DFT results

With r2SCAN with HSE06 band edges, we obtain for a magnesium-on-copper substitution (MgCu) in Sr9Cu2Zn4O14 (No. 12) (in the growth regime where the defect forms most readily) (remark: further charges may be stable) a formation energy with Fermi level in mid gap of 2.30 eV.